Computed values

Compound	Space group	Functional	Result
BaTa2Se2S2	Pmm2	r2SCAN+rVV10	cell volume (Z = 2) 327.3 Å³
M'-DyTaO₄	-	r²SCAN	cell volume 146.5 Å³; number of atoms in the cell 12
Li3YAs2	P-3m1	vdW-DF2	cell volume 111.5 Å³; number of formula units Z 1
Ni2Os(CN)6	P-31m	r²SCAN	cell volume 194.7 Å³; number of formula units Z 1; volume per atom 12.98 Å³
rhombohedral Cs₂Sr₂Te₃	R3̄m, no. 166	vdW-DF-cx	cell volume (hexagonal axes, Z = 3) 899.9 Å³
alpha-Si₃N₄	P31c, no. 159	r²SCAN	cell volume (Z = 4) 292.5 Å³
hexagonal antiperovskite Ba3SbN	P63/mmc	HSE06	cell volume 333.3 Å³; number of atoms in the cell 10; volume per atom 33.33 Å³
rhombohedral MgZnSe₂	R3m, no. 160	r²SCAN	cell volume (hexagonal axes) 293.8 Å³; number of atoms in the cell 12
orthorhombic CsLi₂P	Pmmn, no. 59	r2SCAN+rVV10	cell volume 197.1 Å³; number of formula units Z 2
tetragonal NbAu₄	I4/m, no. 87	PET-OMat-S (machine-learned potential)	cell volume 178.1 Å³; number of atoms in the cell 10
Rh5PtGa4	P4/mmm	r²SCAN	cell volume (10 atoms) 137.8 Å³; volume per atom 13.78 Å³
Y3InN	Pm-3m	PBEsol	cell volume 107.9 Å³; number of formula units Z 1
PuCo3C	Pm-3m	PBEsol	cell volume (Z = 1) 57.92 Å³; volume per atom 11.58 Å³
tetragonal GaAlP₂	P4̄m2, no. 115	r²SCAN	cell volume (4 atoms) 81.68 Å³
cubic NaPF₆	Fm3̄m, no. 225	PBE	cell volume (32 atoms) 501.1 Å³
rhombohedral Ir₃Zn₂Ga₂	R3̄m, no. 166	r²SCAN	cell volume (hexagonal axes, Z = 3) 314.2 Å³
Y4CGa2	I4/mmm	r2SCAN+D3(BJ)-ATM	cell volume 333.4 Å³; number of atoms in the cell 14
vacancy-ordered double perovskite Cs₂HfCl₆	-	PBEsol	cell volume 1110 Å³; number of atoms in the cell 36; volume per atom 30.83 Å³
tetragonal ZrZnBi₂	I4/mcm, no. 140	r2SCAN+rVV10	cell volume (Z = 4) 383.5 Å³
orthorhombic RhAl₂	Cmcm, no. 63	r2SCAN+SOC	cell volume 168.0 Å³; number of formula units Z 4
hexagonal Ti₄CdSb	P6̄m2, no. 187	SevenNet-l3i5 (machine-learned potential)	cell volume 107.4 Å³; number of formula units Z 1
hexagonal Sn₄C₂TeSe	P6̄m2, no. 187	r²SCAN	cell volume 162.6 Å³; number of formula units Z 1
orthorhombic TaRuNiPt	Pmmm, no. 47	BEEF-vdW	cell volume 58.01 Å³; number of formula units Z 1; volume per atom 14.50 Å³
hexagonal LuAl₂Ga₆	P6/mmm, no. 191	SevenNet-0 (machine-learned potential)	cell volume 164.1 Å³; number of formula units Z 1; volume per atom 18.23 Å³
tetragonal MoAs₂	I4/mmm, no. 139	rev-vdW-DF2	cell volume (Z = 2) 99.59 Å³; volume per atom 16.60 Å³
orthorhombic In₂AlSb₃	C222₁, no. 20	vdW-DF-cx	cell volume (24 atoms) 803.2 Å³
hexagonal WOs₃	P6₃/mmc, no. 194	PBE	cell volume 117.7 Å³; number of atoms in the cell 8
wurtzite AlP	-	GFN1-xTB (tight binding)	cell volume 86.05 Å³; number of formula units Z 2; volume per atom 21.51 Å³
monoclinic Li₃TaNb₂Co₃Al₃	Cc, no. 9	SG4	cell volume 637.2 Å³; number of atoms in the cell 48
hexagonal MoNb₂N₃	P6₃/mmc, no. 194	vdW-DF3-opt2	cell volume (12 atoms) 125.2 Å³
cubic TaMn₃	Fm3̄m, no. 225	r²SCAN	cell volume 238.4 Å³; number of atoms in the cell 16; volume per atom 14.90 Å³
CaNb4O8	Cm	r²SCAN	cell volume 960.2 Å³; number of atoms in the cell 78